monoclinic Co2Pt3Ni2 (space group Cm)
functional: GGA-PBEsol
remark: another spin order may be lower
net magnetic moment: 5.83 μB/formula unit

trigonal SrY2Zr6N9 (space group P-3m1)
functional: r²SCAN
magnetic moment: 0.00 μB per formula unit